First-principles data

crystal  symmetry  method  remark  result
monoclinic K3Ca2NpSe6  C2/m  r²SCAN+rVV10 shifted to the HSE06 gap  -  calculated absorption threshold measured from the band-gap energy 0.37 eV; direct absorption onset at α = 10 μm⁻¹ 2.05 eV; α_direct at λ = 589 nm 12 per μm; ideal solar cell efficiency for a 0.5 μm thick absorber with direct absorption only 21.8 %
LuHPo  P-6m2  r²SCAN shifted to the HSE06 gap  -  calculated absorption threshold measured from the band-gap energy 0.44 eV; direct absorption onset at α = 10 μm⁻¹ 2.89 eV; α_direct at λ = 589 nm 0.00 per μm; ideal solar cell efficiency for a 0.5 μm thick absorber with direct absorption only 13.0 %
orthorhombic CaZnZr2N4  Cmcm  r²SCAN shifted to the HSE06 gap  -  calculated absorption threshold measured from the band-gap energy 0.50 eV; direct absorption onset at α = 10 μm⁻¹ 2.64 eV; α_direct at λ = 589 nm 5.2 per μm; ideal solar cell efficiency for a 0.5 μm thick absorber with direct absorption only 18.3 %
Na3Th2NpN6  C2/m  r²SCAN shifted to the HSE06 gap  -  calculated absorption threshold measured from the band-gap energy 0.48 eV; direct absorption onset at α = 10 μm⁻¹ 3.01 eV; α_direct at λ = 589 nm 0.00 per μm; ideal solar cell efficiency for a 0.5 μm thick absorber with direct absorption only 9.5 %
monoclinic Cs3LiPa2Se6  C2/m  r²SCAN+rVV10 shifted to the HSE06 gap  -  calculated absorption threshold measured from the band-gap energy 0.07 eV; direct absorption onset at α = 10 μm⁻¹ 4.28 eV; α_direct at λ = 589 nm 0.00 per μm; ideal solar cell efficiency for a 0.5 μm thick absorber with direct absorption only 12.1 %
monoclinic CsKNbSe2S  C2/m  r²SCAN+rVV10 shifted to the HSE06 gap  -  calculated absorption threshold measured from the band-gap energy 0.28 eV; direct absorption onset at α = 10 μm⁻¹ 3.41 eV; α_direct at λ = 589 nm 2.2 per μm; ideal solar cell efficiency for a 0.5 μm thick absorber with direct absorption only 15.8 %
tetragonal Mg2ZnCrN4  I-42m  r²SCAN shifted to the HSE06 gap  -  calculated absorption threshold measured from the band-gap energy 0.92 eV; direct absorption onset at α = 10 μm⁻¹ 2.87 eV; α_direct at λ = 589 nm 0.00 per μm; ideal solar cell efficiency for a 0.5 μm thick absorber with direct absorption only 4.1 %
triclinic C16H18Cl2N2OZn  P-1  r²SCAN+rVV10 shifted to the HSE06 gap  -  calculated absorption threshold measured from the band-gap energy 0.06 eV; direct absorption onset at α = 10 μm⁻¹ 2.70 eV; α_direct at λ = 589 nm 0.00 per μm; ideal solar cell efficiency for a 0.5 μm thick absorber with direct absorption only 7.7 %
tetragonal SrCu2O4  I4_1/a  r²SCAN shifted to the HSE06 gap  -  calculated absorption threshold measured from the band-gap energy 0.11 eV; direct absorption onset at α = 10 μm⁻¹ 2.58 eV; α_direct at λ = 589 nm 0.00 per μm; ideal solar cell efficiency for a 0.5 μm thick absorber with direct absorption only 13.8 %
orthorhombic Ca2HfS4  Cmmm  r²SCAN shifted to the HSE06 gap  -  calculated absorption threshold measured from the band-gap energy 0.15 eV; direct absorption onset at α = 10 μm⁻¹ 3.77 eV; α_direct at λ = 589 nm 0.00 per μm; ideal solar cell efficiency for a 0.5 μm thick absorber with direct absorption only 7.3 %
triclinic Mn2NbV3O12  P1  r²SCAN+U shifted to the HSE06 gap  -  calculated absorption threshold measured from the band-gap energy 0.10 eV; direct absorption onset at α = 10 μm⁻¹ 3.04 eV; α_direct at λ = 589 nm 0.00 per μm; ideal solar cell efficiency for a 0.5 μm thick absorber with direct absorption only 11.7 %
tetragonal LiCa2AuN2  P4_2/mnm  r²SCAN shifted to the HSE06 gap  -  calculated absorption threshold measured from the band-gap energy 0.18 eV; direct absorption onset at α = 10 μm⁻¹ 2.26 eV; α_direct at λ = 589 nm 5.6 per μm; ideal solar cell efficiency for a 0.5 μm thick absorber with direct absorption only 22.3 %
tetragonal Sr4SiP4  P4_2/nmc  r²SCAN+rVV10 shifted to the HSE06 gap  -  calculated absorption threshold measured from the band-gap energy 0.49 eV; direct absorption onset at α = 10 μm⁻¹ 2.17 eV; α_direct at λ = 589 nm 7.1 per μm; ideal solar cell efficiency for a 0.5 μm thick absorber with direct absorption only 20.1 %
triclinic CsPbVI6  P1  r²SCAN+U+rVV10 shifted to the HSE06 gap  -  calculated absorption threshold measured from the band-gap energy 0.04 eV; direct absorption onset at α = 10 μm⁻¹ 3.31 eV; α_direct at λ = 589 nm 7.3 per μm; ideal solar cell efficiency for a 0.5 μm thick absorber with direct absorption only 25.7 %
vanadomalayaite (CaVSiO5)  -  r²SCAN+U shifted to the HSE06 gap  -  calculated absorption threshold measured from the band-gap energy 0.27 eV; direct absorption onset at α = 10 μm⁻¹ 4.12 eV; α_direct at λ = 589 nm 0.00 per μm; ideal solar cell efficiency for a 0.5 μm thick absorber with direct absorption only 7.8 %
orthorhombic AgHg2O2(NO3)  Pnma  r²SCAN+rVV10 shifted to the HSE06 gap  -  calculated absorption threshold measured from the band-gap energy 0.28 eV; direct absorption onset at α = 10 μm⁻¹ 3.57 eV; α_direct at λ = 589 nm 0.71 per μm; ideal solar cell efficiency for a 0.5 μm thick absorber with direct absorption only 15.9 %
Pb3Yb4O12  P-1  r²SCAN shifted to the HSE06 gap  -  calculated absorption threshold measured from the band-gap energy 0.11 eV; direct absorption onset at α = 10 μm⁻¹ 3.37 eV; α_direct at λ = 589 nm 0.00 per μm; ideal solar cell efficiency for a 0.5 μm thick absorber with direct absorption only 9.5 %
tetragonal NaPb2LaS4  I4/mmm  r²SCAN shifted to the HSE06 gap+SOC  -  calculated absorption threshold measured from the band-gap energy 0.12 eV; direct absorption onset at α = 10 μm⁻¹ 1.73 eV; α_direct at λ = 589 nm 20 per μm; ideal solar cell efficiency for a 0.5 μm thick absorber with direct absorption only 19.4 %
ZnCrPa2O8  C2/m  r²SCAN shifted to the HSE06 gap  -  calculated absorption threshold measured from the band-gap energy 0.12 eV; direct absorption onset at α = 10 μm⁻¹ 3.16 eV; α_direct at λ = 589 nm 0.00 per μm; ideal solar cell efficiency for a 0.5 μm thick absorber with direct absorption only 10.7 %
Li3Nb4O12  P1  r²SCAN shifted to the HSE06 gap  -  calculated absorption threshold measured from the band-gap energy 0.09 eV; direct absorption onset at α = 10 μm⁻¹ 5.31 eV; α_direct at λ = 589 nm 0.45 per μm; ideal solar cell efficiency for a 0.5 μm thick absorber with direct absorption only 18.6 %
tetragonal Tl4OsO5  I4  r²SCAN+rVV10 shifted to the HSE06 gap  -  calculated absorption threshold measured from the band-gap energy 0.07 eV; direct absorption onset at α = 10 μm⁻¹ 1.46 eV; α_direct at λ = 589 nm 13 per μm; ideal solar cell efficiency for a 0.5 μm thick absorber with direct absorption only 30.9 %
Cs4Zn2PbGe  Amm2  r²SCAN shifted to the HSE06 gap+SOC  -  calculated absorption threshold measured from the band-gap energy 0.37 eV; direct absorption onset at α = 10 μm⁻¹ 1.42 eV; α_direct at λ = 589 nm 39 per μm; ideal solar cell efficiency for a 0.5 μm thick absorber with direct absorption only 18.5 %
Li3NdY2Se6  C2/m  r²SCAN shifted to the HSE06 gap  4f levels left out  calculated absorption threshold measured from the band-gap energy 1.09 eV; direct absorption onset at α = 10 μm⁻¹ 3.46 eV; α_direct at λ = 589 nm 0.00 per μm; ideal solar cell efficiency for a 0.5 μm thick absorber with direct absorption only 1.4 %
monoclinic Cs3La2NpS6  C2/m  r²SCAN+rVV10 shifted to the HSE06 gap  -  calculated absorption threshold measured from the band-gap energy 0.08 eV; direct absorption onset at α = 10 μm⁻¹ 3.98 eV; α_direct at λ = 589 nm 2.4 per μm; ideal solar cell efficiency for a 0.5 μm thick absorber with direct absorption only 21.1 %
K2PmPuTe4  P2/m  r²SCAN+rVV10 shifted to the HSE06 gap  4f levels left out  calculated absorption threshold measured from the band-gap energy 0.17 eV; direct absorption onset at α = 10 μm⁻¹ 2.69 eV; α_direct at λ = 589 nm 1.6 per μm; ideal solar cell efficiency for a 0.5 μm thick absorber with direct absorption only 20.3 %
trigonal LaCeO2Se  P3m1  r²SCAN shifted to the HSE06 gap  -  calculated absorption threshold measured from the band-gap energy 0.09 eV; direct absorption onset at α = 10 μm⁻¹ 2.83 eV; α_direct at λ = 589 nm 0.00 per μm; ideal solar cell efficiency for a 0.5 μm thick absorber with direct absorption only 7.2 %
monoclinic Tl2UGeTe4  P2/m  r²SCAN+rVV10 shifted to the HSE06 gap  -  calculated absorption threshold measured from the band-gap energy 0.59 eV; direct absorption onset at α = 10 μm⁻¹ 2.00 eV; α_direct at λ = 589 nm 22 per μm; ideal solar cell efficiency for a 0.5 μm thick absorber with direct absorption only 17.0 %
CaMn2Bi2  P21/m  r²SCAN shifted to the HSE06 gap  -  calculated absorption threshold measured from the band-gap energy 0.27 eV; direct absorption onset at α = 10 μm⁻¹ 1.34 eV; α_direct at λ = 589 nm 37 per μm; ideal solar cell efficiency for a 0.5 μm thick absorber with direct absorption only 6.6 %
CsCdPuTe3  Cmcm  r²SCAN+rVV10 shifted to the HSE06 gap  -  calculated absorption threshold measured from the band-gap energy 0.54 eV; direct absorption onset at α = 10 μm⁻¹ 2.46 eV; α_direct at λ = 589 nm 0.15 per μm; ideal solar cell efficiency for a 0.5 μm thick absorber with direct absorption only 13.1 %
monoclinic Fe4(PO4)3  C2/c  r²SCAN+U shifted to the HSE06 gap  -  calculated absorption threshold measured from the band-gap energy 0.02 eV; direct absorption onset at α = 10 μm⁻¹ 0.94 eV; α_direct at λ = 589 nm 0.052 per μm
monoclinic MnNb(PO4)2  P2_1/m  r²SCAN+U shifted to the HSE06 gap  -  calculated absorption threshold measured from the band-gap energy 0.05 eV; direct absorption onset at α = 10 μm⁻¹ 5.40 eV; α_direct at λ = 589 nm 0.60 per μm; ideal solar cell efficiency for a 0.5 μm thick absorber with direct absorption only 14.8 %
orthorhombic Ba3SiO  Imma  r²SCAN+rVV10 shifted to the HSE06 gap  -  calculated absorption threshold measured from the band-gap energy 0.10 eV; direct absorption onset at α = 10 μm⁻¹ 1.10 eV; α_direct at λ = 589 nm 46 per μm; ideal solar cell efficiency for a 0.5 μm thick absorber with direct absorption only 6.4 %